First-principles data

Ag2MgSnS4 in #82, S 2p3/2 core level; HSE06; binding energy with respect to the top of the valence band 160.50 eV
lanthanum orthotantalate (LaTaO4) in #61, Ta 4f core level, reference: tantalum, in space group 229; r2SCAN; binding energy with respect to the top of the valence band 23.43 eV; binding energy shift ΔE_B 1.83 eV; initial-state contribution to the core-level shift -0.01 eV; relaxation contribution to the binding energy shift 1.84 eV
chalcopyrite cadmium germanium diarsenide, Ge 3d core level, reference: germanium, in space group 227; r2SCAN; binding energy with respect to the top of the valence band 29.78 eV; binding energy shift ΔE_B 0.42 eV; initial-state contribution to the core-level shift 0.41 eV; relaxation contribution to the binding energy shift 0.01 eV
magnesium dicarbide (MgC2) in #136, C 1s core level; HSE06; binding energy with respect to the top of the valence band 280.31 eV